First-principles data

rhombohedral InOSc3 (space group R-3m); r2SCAN; cell parameter a: 6.269 Å; lattice parameter c: 7.683 Å
monoclinic As2CsH2O8Sc (space group P2_1/c); HSE06; theoretical band gap: 6.01 eV
hexagonal GeMn2 (space group P6_3/mmc), temperature: 300 K; r2SCAN; percentage ratio of third-order to harmonic forces under classical thermal sampling: 19; percent of heat-carrying phonon scattering due to four-phonon processes: 9; percentage contribution of tunneling to thermal conductivity: 5
NdPd2Si2 (space group I4/mmm), (103) surface, ending in Pd over Si; r2SCAN; mean in-plane tensile surface stress: 1.0 N/m
orthorhombic Co2NiRh (space group Pmm2), biaxially strained by +1.5% in the (001) plane; PBEsol; orbital magnetic moment of the most magnetic element: 0.077 μ_B; total energy per atom referenced to zero strain: 6.379 meV per atom; ⟨σ_∥⟩ (tension positive): 6.169 GPa
hexagonal La2P7Ru12 (space group P-6); r2SCAN; electronic DOS at the Fermi energy: 0.42 per eV per atom
orthorhombic AuPd4Te (space group Cmmm); r2SCAN; formation energy: -0.17 eV atom⁻¹
triclinic F2O7Te2V2 (space group P-1), temperature: 300 K; r2SCAN+U+rVV10; percentage ratio of third-order to harmonic forces under classical thermal sampling: 15
orthorhombic Ca3O7Ti2 (space group Imm2); r2SCAN; hole mass along the b-axis: 1.1 m₀; m_h* (∥ c): 2.1 m₀; a-axis hole effective mass: 2.6 m₀
monoclinic CNa3NiO7Si (space group P2_1/m); r2SCAN+U; V_zz(C): 2.92 ×10²¹ V/m²; quadrupole asymmetry parameter for carbon: 0.26
hexagonal HfN6Nb5 (space group P-6m2); r2SCAN; mass per unit volume: 9.316 g/cc; ⟨d_NN⟩: 2.212 Å; cell parameter a: 2.993 Å; lattice parameter c: 16.71 Å; average Hf-site bond length (6 nearest neighbors): 2.247 Å
rhombohedral CeLa3Rb4S8 (space group R-3m); r2SCAN+rVV10 shifted to the HSE06 gap; index of refraction at 589 nm for light polarized perpendicular to the c-axis: 2.05; refractive index n_c at 589 nm: 1.96
hexagonal Li4MnO3 (space group P6_3/mmc); r2SCAN+U; theoretical smallest direct gap: 2.91 eV
Ba2GdPaO6 (space group Fm-3m); r2SCAN; formation energy: -3.56 eV atom⁻¹
zinc-blende ZnSe (space group F-43m), Ti on Zn's site, in the growth that favours it most; r2SCAN with HSE06 band edges; E_form at the VBM (q = +2): -1.01 eV; E_form at the VBM (q = +1): -0.35 eV; E_form at the VBM (q = 0): 1.12 eV
Ca2YWO6 (space group P21/c); r2SCAN+U; m* of holes at 13° from the c-axis: 1.9 m₀; hole mass along the b-axis: 2.2 m₀; m* of holes at 13° from the normal to (100): 5.8 m₀
monoclinic Ca8MgSr2 (space group C2/m); r2SCAN; product of resistivity and electron mean free path along the least favourable axis: 38.3 ×10⁻¹⁶ Ω m²; degree of spin polarization of the current: 18 %
rhombohedral ordered Cs0.5K0.375Na0.125Br (space group R-3m); r2SCAN+rVV10; E above hull: 45 meV per atom; cohesive energy per atom: 3.13 eV atom⁻¹; mass per unit volume: 3.46 g/cc
monoclinic O4WZn; r2SCAN; heat capacity per unit mass at room temperature: 0.362 kJ/(kg K)
monoclinic N6ScW2Y (space group C2/c); HSE06; theoretical band gap: 2.96 eV
tetragonal HfRu2Sb (space group P4/mmm); r2SCAN; imaginary dielectric function ε_2 (interband only) at 0.5 eV: 28; imaginary dielectric function ε_2 (interband only) at 0.75 eV: 24; imaginary dielectric function ε_2 (interband only) at 1 eV: 14; imaginary dielectric function ε_2 (interband only) at 1.25 eV: 15; imaginary dielectric function ε_2 (interband only) at 1.5 eV: 13; imaginary dielectric function ε_2 (interband only) at 2 eV: 19
rhombohedral O3PbZr (space group R-3c); HSE06; theoretical smallest direct gap: 3.78 eV; theoretical band gap including spin-orbit coupling: 3.42 eV; theoretical direct band gap with SOC: 3.42 eV
diamond cubic Si, (P_{Si} + As_{Si}) complex; r2SCAN; ΔE relative to the closest pair (lowest found, q = +2, d = 3.85 Å): -0.46 eV; ΔE relative to the closest pair (lowest found, q = +2, d = 4.52 Å): -0.52 eV; ΔE relative to the closest pair (lowest found, q = +2, d = 5.45 Å): -0.56 eV
BaHfF6 (space group Cmme), interstitial H, in the growth that favours it most; r2SCAN with HSE06 band edges; E_form at the VBM (q = +1): -3.62 eV; E_form at the VBM (q = 0): 3.18 eV; E_form at the VBM (q = -1): 8.80 eV
orthorhombic AsBiNi2 (space group Pbcm); r2SCAN; electronic DOS at the Fermi energy: 0.58 per eV per atom
monoclinic CrHf2 (space group C2/m); HSE06; formation energy: 0.46 eV atom⁻¹
cubic BaBiO6SbSr (space group F-43m); r2SCAN; E above hull: 61 meV per atom; cohesive energy per atom: 4.75 eV atom⁻¹; mass per unit volume: 6.99 g/cc; E_form (SOC): -2.123 eV atom⁻¹
orthorhombic Al3Ga8Y3 (space group Immm); r2SCAN; reflectivity at 450 nm: 65 %; reflectivity at 550 nm: 64 %; reflectivity at 633 nm: 67 %; reflectivity at 650 nm: 67 %
Na6GaF12 (space group R-3); r2SCAN; theoretical band gap: 1.31 eV
Hf2Pd3In (space group P-3m1), Cd substituting for In, 1 in 6; PBEsol; substitutional energy: 0.32 eV
rhombohedral Ga2MgO4 (space group R3m); r2SCAN; average ħω_LO: 80 meV
monoclinic Pd5B2(100)/rhombohedral ZnPdF6(01-12); r2SCAN+rVV10 with HSE06 band edges (remark: this method failed a lab check: a barrier's change between two metals on one substrate); barrier height Φ_Bn: 1.79 eV; barrier height Φ_Bp: 2.11 eV